First-principles data

alpha-tetrathiafulvalene (C₆H₄S₄), pressure: 4 GPa
functional: r2SCAN+D3(BJ)
lowest optical phonon at the zone centre (negative if imaginary): 59.03 cm⁻¹

Ni₂AuIn in P4/mmm
functional: hybrid DFT (HSE06)
lowest optical phonon at the zone centre (negative if imaginary): 100.1 cm⁻¹

Sr₂K₂AsPO₈ in Amm2, fixed Sr₂Ag₂AsPO₈ cell
functional: DFT (r2SCAN)
lowest optical phonon at the zone centre (negative if imaginary): -72.11 cm⁻¹
mean electronic relative permittivity: 2.723
long-wavelength refractive index (mean over directions): 1.650

BaHBrCl in Pm, pressure: 1 GPa
functional: HISS+SOC
lowest optical phonon at the zone centre (negative if imaginary): 49.92 cm⁻¹